At the DFT-PBEsol level, TaWCu2 (Pm) shows a conventional cell volume (Z = 1) of 56.04 Å³. According to DFT-r2SCAN, Cs2PdF3I (Amm2) has a conventional cell volume (Z = 2) of 372.8 Å³.